1. rhombohedral PdPt3Ga4 in R3: DFT (r2SCAN) reflectance at 450 nm 50 %, reflectance at 550 nm 55 %, reflectance at 633 nm 48 %, reflectance at 650 nm 48 %
2. tetragonal Li4UO5 in I4/m, v_U: r2SCAN with HSE06 band edges ε(+/0) − E_v 1.57 eV, E_c − ε(+/0) 2.46 eV, ε(0/−) − E_v 1.89 eV, E_c − ε(0/−) 2.14 eV
3. orthorhombic K2Zr2O5 in Pnna: DFT (r2SCAN) ΔH_f -3.07 eV atom⁻¹
4. Al2O3/crystalline W3Pt interface, with 4.5 interfacial O atoms per nm²: r2SCAN with HSE06 band edges (remark: a learned potential made the glass; doubtful) p-type Schottky barrier height 3.817 eV